antiperovskite Ti3TlC | HSE06 | cell volume V: 75.10 Å³ | number of formula units Z: 1 | volume per atom: 15.02 Å³
inverse Heusler Fe2CoGa | RPBE | conventional cell volume (16 atoms): 194.6 Å³ | volume per atom: 12.16 Å³